Calculated properties

| crystal | space group | lab value | method | result |
|---|---|---|---|---|
| In(SH)S | Pmn21 | - | r²SCAN | cell volume per atom 18.4 A^3/atom |
| rhombohedral europium oxyfluoride | - | EuOF (phase not stated): density 7.37 g/cm³ | r²SCAN | energy above the ground-state hull 0.0 meV/atom; atomization energy per atom 5.59 eV atom⁻¹; density 7.37 g/cm^3 |
| NbSbO₅ | C2/c | - | r²SCAN | energy above the ground-state hull 23 meV/atom; atomization energy per atom 5.47 eV atom⁻¹; density 5.72 g/cm^3; DFT+SOC formation energy -2.152 eV atom⁻¹ |
| Ba5As2 | C2/c | - | r²SCAN+rVV10 | net spin moment 0.28 μB/atom |